compound & space group & method & result \\
\hline
K$_{2}$CePuO$_{4}$ & P2/m & HSE06 hybrid DFT & calculated bandgap energy 2.37 eV \\
NbPtCu$_{4}$ & F$\bar{4}$3m & r2SCAN meta-GGA & reflection dip wavelength λ$_{dip}$ 460 nm; reflectance R(λ$_{dip}$) 50 % \\
LaRu$_{3}$Si$_{2}$ & P6/mmm & r2SCAN meta-GGA & V$_{zz}$(La) 29.4 ×10²¹ V/m²; electric field gradient asymmetry η at the lanthanum nucleus 0.00; modulus of the lanthanum nuclear quadrupole coupling e²Qq/h 147 MHz; highest nuclear quadrupole resonance frequency of lanthanum 31.4 MHz; V$_{zz}$(Ru) 7.49 ×10²¹ V/m²; electric field gradient asymmetry η at the ruthenium nucleus 0.82 \\
RbAgZrTe$_{2}$S & P2$_{1}$/m & r2SCAN meta-GGA & ΔH$_{f}$ -1.16 eV per atom \\